orthorhombic Nd2O2(CO3) (neodymium oxycarbonate) in #63; r2SCAN meta-GGA (remark: 4f moments left out); magnetic moment: 0.00 μB per formula unit
RhAsTe in P213; r2SCAN+rVV10; total spin moment: 0.00 μB/formula unit